With r²SCAN+rVV10, we obtain for C12H8O4Pb (space group C2/c) a shear modulus of 9.6 GPa, a Young's modulus of 25.1 GPa, a Poisson ratio of 0.31, a density of 2.74 g/cm³, a hydrostatic bulk modulus of 18.6 GPa and a universal anisotropy index of 3.9.
Calculations on HfIr6Al5 (space group Immm) with r²SCAN yield a shear modulus of 115 GPa, a Young's modulus of 297 GPa, a Poisson ratio of 0.30, a density of 14.3 g/cm³, a hydrostatic bulk modulus of 242 GPa and a universal anisotropy index of 0.48.
Calculations on C5H7N3 (space group P212121) with r²SCAN+rVV10 yield a shear modulus of 8.6 GPa, a Young's modulus of 22.2 GPa, a Poisson ratio of 0.29, a density of 1.47 g/cm³, a hydrostatic bulk modulus of 15.7 GPa and a universal anisotropy index of 2.9.
With r²SCAN, we obtain for CaMg8Ag4 (space group I4/mmm) a shear modulus of 24.7 GPa, a Young's modulus of 64.1 GPa, a Poisson ratio of 0.30, a density of 4.05 g/cm³, a hydrostatic bulk modulus of 52.9 GPa and a universal anisotropy index of 0.85.
With r²SCAN, we obtain for CsN3O4 (cesium dinitramide) (space group Pca21) a shear modulus of 6.1 GPa, a Young's modulus of 16.1 GPa, a Poisson ratio of 0.31, a density of 3.02 g/cm³, a hydrostatic bulk modulus of 14.0 GPa and a universal anisotropy index of 0.88. When CsN3O4 (phase not stated) is measured, the density is 3.05 g/cm³.
Calculations on rhombohedral K2Sn2O3 (space group R-3m) with r²SCAN yield a shear modulus of 24.4 GPa, a Young's modulus of 58.7 GPa, a Poisson ratio of 0.20, a density of 4.05 g/cm³, a hydrostatic bulk modulus of 31.0 GPa and a universal anisotropy index of 1.0. When it is measured, the density is 3.98 g/cm³ (rhombohedral).
With r²SCAN, we obtain for YZnF5 (space group C2/c) a shear modulus of 35 GPa and a Young's modulus of 94 GPa.
Calculations on C11H12ClN3O (space group P-1) with r²SCAN+rVV10 yield a shear modulus of 6.4 GPa, a Young's modulus of 16.8 GPa, a Poisson ratio of 0.32, a density of 1.53 g/cm³, a hydrostatic bulk modulus of 14.2 GPa and a universal anisotropy index of 4.6.